Within r2SCAN, O13 P3 Sr5 (P63/m, No. 176) is found to have a hole effective mass in the ab plane of 20 m_0 and a c-axis hole effective mass of 8.7 m_0.

Within r2SCAN, Fe1 Ti1 Zn1 (I4mm, No. 107) is found to have a magnetisation μ_0M of 0.29 T and a P(E_F) of -56 %.

Within r²SCANh, Mg2Ga2(CN2)5 (P-1) (remark: without LO-TO splitting) is found to have a highest phonon wavenumber at q = 0 (without LO–TO splitting) of 2238 cm^-1.

half-Heusler HfCoSb (F-43m) was studied in r2SCAN, where its shear elastic modulus equals 91.5 GPa, its Young's modulus equals 229 GPa, its transverse contraction ratio equals 0.25, its crystallographic density D_x equals 10.9 g/cm³, its B equals 153 GPa and its universal anisotropy index A^U equals 0.13. In the lab, HfCoSb (F-43m) shows a Young's modulus of 192 GPa (half-Heusler, polycrystal, spark plasma sintered, PEM).

C on P's site in Ba3In2P4 (C2/c) (site 8f at 0.16 0.09 0.57) was studied in r²SCAN+rVV10 with HSE06 band edges, where its charge-state transition level (0/-) referenced to the VBM equals 0.54 eV and its charge-state transition level (0/-) under the CBM equals 1.28 eV.

4H-zinc sulfide (P63mc, No. 186) was studied in r2SCAN, where its lattice thermal conductivity along the most conductive direction at room temperature (BTE, r2SCAN) equals 31.36 W/mK.

As5 Ba8 I1 (I-4, No. 82) was studied in r²SCAN+rVV10, where its energy above the ground-state hull equals 0.0 meV/atom, its cohesive energy (E_coh) equals 3.97 eV atom⁻¹, its crystallographic density D_x equals 5.28 g/cm³ and its spin-orbit-corrected formation energy per atom equals -1.496 eV atom⁻¹.

Cd(NH3)2I2 (C2/m) was studied in r²SCAN+rVV10, where its energy above the ground-state hull equals 0.0 meV/atom, its cohesive energy (E_coh) equals 3.06 eV atom⁻¹, its crystallographic density D_x equals 3.83 g/cm³ and its spin-orbit-corrected formation energy per atom equals -0.525 eV atom⁻¹. As measured, Cd(NH3)2I2 (phase not stated) has a formation enthalpy of -433 kJ/mol (single crystal).

Within r2SCAN, aluminum arsenite(0 1 0) surface (Pnma, No. 62) is found to have a surface formation energy of 0.17 J m-2.

Within r2SCAN, TiRhSn (P63/mmc) is found to have a net spin moment of 0.00 μB per atom.

C16H14N4NiO6S4 (P-1, No. 2) was studied in r²SCAN+rVV10, where its d_NN(O–H) equals 0.99 Å, its d_NN(N–H) equals 1.04 Å, its d_NN(C–H) equals 1.08 Å, its d_NN(C–O) equals 1.23 Å, its d_NN(C–N) equals 1.28 Å and its closest C–C contact distance equals 1.37 Å.

Within HSE06, the O(1s) photoemission peak of tausonite (strontium titanate) is found to have a binding energy relative to the valence band maximum of 526.40 eV.

Within r²SCAN+rVV10, LaZn5(0001) on top of rhombohedral LaAlO3(0001) (remark: this method failed a lab check: work of separation) is found to have a work of separation of 1.19 J m-2.

C2 Cu1 Ga1 Hf4 (P-6m2, No. 187) was studied in r2SCAN, where its formation energy from the elements equals -0.69 eV atom⁻¹.

Within r²SCAN+rVV10, TiSi2(010) (Cmcm) on top of Ca(100) is found to have a work of separation of 2.33 J m-2, a d_min (film–substrate) of 2.89 Å and a ΔΦ (TiSi2 relative to Ca) of 2.46 eV.

I6 Pa1 Zr1 (P-31m, No. 162) was studied in r²SCAN+rVV10, where its I quadrupolar coupling constant C_Q (absolute value) equals 257 MHz and its maximum iodine nuclear quadrupole resonance (NQR) frequency equals 71.5 MHz.

Within r2SCAN, Cu7 S5 Se1 Te1 (R3m, No. 160) (at 3 GPa) is found to have a unit cell dimension a of 3.618 Å, a c lattice constant of 66.47 Å, a crystallographic density D_x of 5.365 g/cm³, an average nearest-neighbor distance of 2.236 Å, a minimum first-shell distance around Te of 2.514 Å and a d_max from Te to its first coordination shell of 2.548 Å.

Within r²SCAN with spin–orbit coupling, hole-type charge carriers in ordered Sr0.75Ca0.25S (Cmmm, No. 65) is found to have a thermoelectric power (TEP) at 900 K with doping of 1e+18 per cubic centimetre of 727 μV K⁻¹, a thermoelectric power (TEP) at 900 K with doping of 1e+19 per cubic centimetre of 529 μV K⁻¹, a thermoelectric power (TEP) at 900 K with doping of 1e+20 per cubic centimetre of 335 μV K⁻¹ and a thermoelectric power (TEP) at 900 K with doping of 1e+21 per cubic centimetre of 160 μV K⁻¹.

Ag5 Ca2 Zn4 (Immm, No. 71) was studied in r2SCAN, where its formation energy from the elements equals -0.16 eV atom⁻¹.

Within HSE06 with spin–orbit coupling, electrons in ZnIn4P4S (R3m) is found to have a thermoelectric power (TEP) at room temperature with doping of 1e+18 per cubic centimetre of -223 μV K⁻¹, a thermoelectric power (TEP) at room temperature with doping of 1e+19 per cubic centimetre of -76 μV K⁻¹ and a thermoelectric power (TEP) at room temperature with doping of 1e+20 per cubic centimetre of -21 μV K⁻¹.

C11H8IN3O2 (P-1, No. 2) was studied in r²SCAN+rVV10, where its calculated energy gap equals 2.70 eV.

Within r2SCAN, Ba1 Cd1 La1 O6 Ta1 (Cm, No. 8) is found to have a r2SCAN E_g w/o SOC of 4.20 eV.

La1 O6 Sb1 Ti1 (P-31c, No. 163) was studied in r2SCAN, where its hole effective mass in the ab plane equals 12 m_0 and its c-axis hole effective mass equals 6.9 m_0.

Hf1 Li4 O6 Ru1 (C2, No. 5) was studied in r2SCAN, where its Ru quadrupolar coupling constant C_Q (absolute value) equals 231 MHz and its maximum ruthenium nuclear quadrupole resonance (NQR) frequency equals 68.9 MHz.